1. Na<sub>4</sub>Mn<sub>5</sub>O<sub>12</sub> (space group C2): r²SCAN (remark: the magnetic order is undecided) magnetic moment 0.14 μB per atom
2. Pu3Pb (space group Pm-3m): r²SCAN magnetic moment 4.54 μB per atom
3. (H<sub>3</sub>O)Fe(H<sub>5</sub>O<sub>2</sub>)F<sub>5</sub>·2H<sub>2</sub>O (space group Pc): r2SCAN+U+rVV10 magnetic moment 0.00 μB per atom
4. Cs<sub>2</sub>SnO<sub>3</sub> (space group Cmcm): HSE06 magnetic moment 0.00 μB per atom
5. OsCl<sub>2</sub>F<sub>6</sub> (space group R-3): LDA magnetic moment 0.22 μB per atom
6. ZrF2 (space group P63/mmc): HSE06+D3 magnetic moment 0.00 μB per atom
7. Cd<sub>2</sub>Sn<sub>2</sub>Sb<sub>3</sub> (space group R-3m): rev-vdW-DF2 magnetic moment 0.00 μB per atom
8. VPtS<sub>2</sub>Se<sub>2</sub> (space group P3m1): rVV10 magnetic moment 0.18 μB per atom
9. Ra<sub>2</sub>Ag<sub>2</sub>O<sub>5</sub> (space group Pna2<sub>1</sub>): r2SCAN+U+rVV10 magnetic moment 0.00 μB per atom
10. SrTiOsO<sub>6</sub> (space group C2): r²SCAN magnetic moment 0.00 μB per atom
11. Pb<sub>2</sub>CuWO<sub>6</sub> (space group Fm-3m): GGA-PBEsol magnetic moment 0.10 μB per atom
12. orthoferrite YbFeO<sub>3</sub> (space group Pnma): RPBE magnetic moment 0.10 μB per atom; vs measured: saturation moment per atom = 0.009 μB (orthoferrite, in a saturating field, weak ferromagnetic moment of canted antiferromagnet)
13. MgZn<sub>2</sub>S<sub>3</sub> (space group Cmc2<sub>1</sub>): r2SCAN+rVV10 magnetic moment 0.00 μB per atom
14. Nb<sub>12</sub>In<sub>3</sub>Sb (space group Pmmm): r²SCAN magnetic moment 0.11 μB per atom
15. NiAu (space group Pm-3m), on the lattice of PdAu: WC+SOC (remark: doubtful) magnetic moment 0.17 μB per atom
16. Zr<sub>4</sub>Te<sub>9</sub> (space group R-3m): r2SCAN+rVV10 magnetic moment 0.00 μB per atom
17. Sm<sub>16</sub>OsZn<sub>7</sub>Sb<sub>32</sub> (space group I-42m): r2SCAN+rVV10 (remark: 4f moments left out; the magnetic order is undecided) magnetic moment 0.00 μB per atom
18. Na2CdNiF6 (space group P21/c): r2SCAN+U magnetic moment 0.00 μB per atom
19. NiF<sub>3</sub> (space group R-3): r2SCAN+U magnetic moment 0.25 μB per atom
20. Y<sub>7</sub>Au<sub>2</sub>Te<sub>2</sub> (space group Imm2): r²SCAN magnetic moment 0.15 μB per atom
21. AgFeO<sub>3</sub> (space group R-3): r2SCAN+U magnetic moment 0.60 μB per atom
22. Cu<sub>2</sub>Be<sub>2</sub>O<sub>5</sub> (space group Pm): r²SCAN magnetic moment 0.02 μB per atom
23. Ir<sub>2</sub>Co<sub>3</sub>PtAl<sub>2</sub> (space group Pmmm), -0.5% biaxial strain in the (001) plane: HISS magnetic moment 0.89 μB per atom
24. Ag<sub>3</sub>O<sub>4</sub> (space group P2<sub>1</sub>/c): r²SCAN magnetic moment 0.09 μB per atom
25. PdPtB (space group P212121): r²SCAN magnetic moment 0.00 μB per atom
26. orthorhombic perovskite BiInO<sub>3</sub> (space group Pna2<sub>1</sub>): r2SCANh magnetic moment 0.00 μB per atom
27. Co<sub>2</sub>NiAl<sub>3</sub> (space group P4/mmm): r²SCAN magnetic moment 0.00 μB per atom
28. PtNi<sub>2</sub>Co<sub>3</sub> (space group P4/mmm): OFR2 magnetic moment 1.17 μB per atom
29. ordered Ta<sub>0.5</sub>Nb<sub>0.5</sub>N (space group P6<sub>3</sub>/mmc): r²SCAN magnetic moment 0.00 μB per atom
30. Co2Te3 (space group C2/m): r2SCAN+rVV10 magnetic moment 0.00 μB per atom
31. Ti<sub>2</sub>Fe<sub>2</sub>Ir<sub>2</sub>GaAl (space group P-4m2): r²SCAN magnetic moment 0.00 μB per atom
32. Mg<sub>7</sub>Ti (space group Fm-3m): r²SCAN magnetic moment 0.00 μB per atom